At the optB88-vdW level, B1 CaTe shows a unit cell volume (8 atoms) of 256.7 Å³ and a volume per atom of 32.09 Å³. According to LDA, Ga3Ca2Ge (space group Cm, #8) has a unit-cell volume of 239.4 Å³, a number of atoms in the cell of 12 and a volume per atom of 19.95 Å³. At the r2SCAN level, AlMgAgF6 (space group P4/nmm, #129) shows a cell volume V of 218.7 Å³ and a number of formula units Z of 2. At the PBEsol level, Ti4N3 (space group I4/mmm) shows a volume of the conventional unit cell of 147.8 Å³ and a number of atoms in the cell of 14. According to r2SCAN, Al2B3N5 (space group I-4m2, #119) has a unit cell volume of 151.1 Å³ and a number of atoms in the cell of 20. According to PBEsol, Pd6Sc3In2Y (space group Immm, #71) has a unit cell volume (Z = 2) of 425.3 Å³. According to PBE, cubic perovskite HgCsF3 (space group Pm-3m, #221) has a cell volume V (Z = 1) of 102.0 Å³ and a volume per atom of 20.40 Å³. According to r²SCAN+U, Mn2ZnO4 (space group Fddd, #70) has a cell volume V (56 atoms) of 606.5 Å³. According to vdW-DF-cx, 2H-NbSe2 (space group P63/mmc) has a unit cell volume of 129.9 Å³ and a number of formula units Z of 2. At the r2SCAN level, Cd3AsI3 (space group R3m) shows a unit-cell volume (hexagonal axes) of 778.3 Å³ and a number of formula units Z of 3. According to PBEsol, Ru2ZnB2 (space group P4/mbm, #127) has a volume of the unit cell of 101.1 Å³ and a number of atoms in the cell of 10. According to PBEsol, ZrSe2 (space group P21/c, #14) has a unit-cell volume (Z = 4) of 272.3 Å³. According to r2SCAN, HfSiO4 (space group P21/c, #14) has a unit cell volume of 246.2 Å³, a number of formula units Z of 4 and a volume per atom of 10.26 Å³. At the PBEsol level, ZrFe2SrO6 (space group Pmn21, #31) (remark: not the ground state) shows a conventional cell volume (20 atoms) of 213.0 Å³. According to r²SCAN+U, Mo4UNa4O16 (space group I41/a, #88) has a cell volume V (Z = 4) of 1514 Å³. At the r2SCAN level, RhAl2 (space group Pnma) shows a unit cell volume of 174.4 Å³ and a number of atoms in the cell of 12. At the PBEsol level, ScIn3AlN5 (space group Imm2) shows a conventional cell volume of 281.1 Å³, a number of atoms in the cell of 20 and a volume per atom of 14.06 Å³. At the rigid-ion Morse (force field) level, coesite (SiO2) shows a unit cell volume (48 atoms) of 554.3 Å³. At the LDA level, ordered In0.2Al0.8As0.8Sb0.2 (space group Imm2, #44) shows a conventional cell volume (20 atoms) of 492.3 Å³. At the PBEsol level, Sn2SiGe3N8 (space group Pm) shows a volume of the conventional unit cell of 184.9 Å³, a number of atoms in the cell of 14 and a volume per atom of 13.21 Å³. At the HSE06 level, Be2K2O3 (space group I213, #199) shows a volume of the conventional unit cell (Z = 4) of 427.0 Å³ and a volume per atom of 15.25 Å³. At the r²SCAN+U+rVV10 level, Ru2Cr2O11 (space group R32, #155) shows a volume of the conventional unit cell (hexagonal axes, Z = 3) of 577.4 Å³ and a volume per atom of 12.83 Å³. According to r²SCAN+rVV10, C9H10N4O (space group P-1) has a unit cell volume (48 atoms) of 447.8 Å³ and a volume per atom of 9.330 Å³. According to r2SCAN, Co2La5Te (space group I4/mcm, #140) has a cell volume of 898.9 Å³ and a number of formula units Z of 4. According to r2SCAN, TaAu2CuTe4 (space group P-42m, #111) has a volume of the unit cell (Z = 1) of 235.0 Å³ and a volume per atom of 29.37 Å³. According to EAM (force field), AlAuNiZr (space group P-3m1, #164) has a unit cell volume of 142.4 Å³, a number of formula units Z of 2 and a volume per atom of 17.81 Å³. According to r²SCAN+rVV10, GaBi3Se6 (space group Pnma, #62) has a conventional cell volume (Z = 4) of 1132 Å³. At the PBE level, AlGa2P3 (space group P3m1, #156) shows a unit cell volume of 250.4 Å³ and a number of atoms in the cell of 12. At the PBEsol level, LuPtSi (space group I41md) shows a unit cell volume (12 atoms) of 226.6 Å³. According to GFN1-xTB (tight binding), B3N2P (space group Cm) has a unit cell volume of 115.3 Å³ and a number of formula units Z of 2. At the r2SCAN level, Mg2La2Sb2N (space group I4/mmm) shows a volume of the unit cell (Z = 2) of 338.2 Å³ and a volume per atom of 24.16 Å³. According to PBEsol, Sn3Si2C3 (space group Fmm2, #42) has a unit-cell volume of 536.5 Å³, a number of formula units Z of 4 and a volume per atom of 16.76 Å³.